Calculated properties

formula & symmetry & system & theory & remark & result \\
\hline
MgGeN2 & Cm & Co on Mg's site, site 2a at 0 0 0 & r²SCAN with HSE06 band edges & further charges may be stable & zero phonon line (electron capture at charge +1) 1.79 eV; relaxation energy (electron capture at charge +1) 0.44 eV; mean phonon energy (electron capture at charge +1) 75 meV; lower bound on the Huang Rhys factor (electron capture at charge +1) 5.9; emission peak if radiative (electron capture at charge +1) 1.35 eV \\
triclinic Ca$_{2}$ZrTiSi$_{2}$O$_{10}$ & No. 2 & vacancy on the O sublattice, site 2i at 0.27 0.39 0.11 & r²SCAN with HSE06 band edges & further charges may be stable & zero phonon line (hole capture at charge +1) 3.79 eV; relaxation energy (hole capture at charge +1) 1.09 eV; mean phonon energy (hole capture at charge +1) 85 meV; lower bound on the Huang Rhys factor (hole capture at charge +1) 12.8; classical barrier to nonradiative capture (hole capture at charge +1) 1.66 eV; emission peak if radiative (hole capture at charge +1) 2.70 eV \\